Computed values

In3Al2BN6 [No. 157] by TPSS => unit cell volume (Z = 1) 146.5 Å³
KMgPd2H6 [Fm-3m] by DFT (r2SCAN) => unit cell volume (Z = 4) 391.2 Å³
MgAu2 [No. 139] by DFT (r2SCAN) => unit cell volume 105.5 Å³, number of atoms in the cell 6, volume per atom 17.58 Å³
GdPt3 [No. 221] by DFT (r2SCAN) => unit cell volume (Z = 1) 69.88 Å³, volume per atom 17.47 Å³
Hf3MoN4 [No. 25] by PET-OMAD-S (machine-learned potential) => unit cell volume 87.39 Å³, number of atoms in the cell 8
TiMo3B8 [No. 187] by DFT (r2SCAN) => unit cell volume 109.0 Å³, number of formula units Z 1
cubic rhenium trioxide [No. 221] by r2SCAN+SOC => unit cell volume 52.59 Å³, number of formula units Z 1
TlY(TeO3)2 [No. 14] by DFT (r2SCAN) => unit cell volume 356.0 Å³, number of atoms in the cell 20
NiSn2 [I4/mcm] by DFT (LDA) => unit cell volume 216.9 Å³, number of atoms in the cell 12
Fe4CoB2P [No. 140] by DFT (r2SCAN) => unit cell volume (Z = 4) 302.7 Å³
beta-cobalt aluminide by PW91 => unit cell volume 23.17 Å³, number of formula units Z 1
In4Ga4SSe7 [No. 6] by PET-MAD-S 1.6+D3(BJ) (machine-learned potential) => unit cell volume 421.4 Å³, number of formula units Z 1
Y2PPo [No. 166] by DFT (r2SCAN) => unit cell volume (hexagonal axes) 323.9 Å³, number of atoms in the cell 12
InGa3PSb3 [No. 25] by DFT (PBEsol) => unit cell volume (8 atoms) 221.1 Å³
Hg2Pb5S4Se3 [No. 160] by PET-OMat-S (machine-learned potential) => unit cell volume (hexagonal axes, 42 atoms) 1129 Å³
Pd4Te3Se5 [No. 156] by PET-OMAD-S (machine-learned potential) => unit cell volume (12 atoms) 250.0 Å³
Rb3BiF6 [No. 146] by DFT (PBEsol) => unit cell volume (hexagonal axes) 662.9 Å³, number of formula units Z 3
Li2AuCl3 [No. 21] by hybrid DFT (HSE06) => unit cell volume (24 atoms) 567.1 Å³, volume per atom 23.63 Å³
ZrIr2H7 [No. 5] by DFT (r2SCAN) => unit cell volume 406.8 Å³, number of atoms in the cell 40
Na3AlH6 [Fm-3m] by hybrid DFT (HSE06) => unit cell volume 458.8 Å³, number of atoms in the cell 40, volume per atom 11.47 Å³
westerveldite (iron arsenide) by SevenNet-0 (machine-learned potential) (remark: doubtful: it relaxed to a cell whose proportions differ from the given one's by over 8%) => unit cell volume 107.0 Å³, number of atoms in the cell 8
Cs5GdS4 [No. 111] by DFT (PBE) => unit cell volume (10 atoms) 561.4 Å³
RbF2 [No. 139] by r2SCAN+rVV10 => unit cell volume (Z = 2) 111.7 Å³
ScInWO6 [P-31c] by r2SCAN+D3(BJ)-ATM => unit cell volume 213.4 Å³, number of formula units Z 2, volume per atom 11.86 Å³